DFT results

* MgMoTeO6 in P21212, Al on Mg's site: r2SCAN+rVV10 with HSE06 band edges (remark: further charges may be stable) spectral width of the emission at T = 300 K (h⁺ capture, initial q = 0) 0.67 eV
* KCuPuTe3 in Cmcm: r2SCAN+rVV10 magnetic moment 0.00 μB per atom